Calculated properties

Crystal; Symmetry; Method; Result
ordered Sc0.5Ga0.5N; No. 156; DFT (LDA); volume of the unit cell (4 atoms) 50.03 Å³
C14H17N3O4; No. 2; r²SCAN+rVV10; volume of the unit cell (76 atoms) 672.6 Å³